Simulation summary

r2SCAN with spin–orbit coupling predicts that Pd5GaAs (space group P4/mmm, #123) (remark: The undoped crystal's own electrons and holes change the coefficient by 10 μV/K or more up to 10²⁰ per cm³ at 300 K, up to 10²¹ at 600 K and up to 10²¹ at 900 K, and the second set's often at heavier doping and lower temperature too. Those values hang on the overlap, and on giving electrons and holes the same relaxation time. r2SCAN can close a real gap) has a ratio of electrical conductivity to relaxation time at 300 K without doping of 190 ×10¹⁸ per Ω m s, a ratio of electrical conductivity to relaxation time at 600 K without doping of 200 ×10¹⁸ per Ω m s and a ratio of electrical conductivity to relaxation time at 900 K without doping of 200 ×10¹⁸ per Ω m s.
r2SCAN meta-GGA predicts that simple cubic Sn has an electronic DOS at the Fermi energy of 0.55 per eV per atom.
r2SCAN+rVV10 predicts that NaNpI4 (space group C2/m, #12) has an electron effective mass of 12.00 m₀.
HSE06 hybrid DFT predicts that YZnGa2 (space group P4/mmm, #123) has a bulk modulus K of 73 GPa.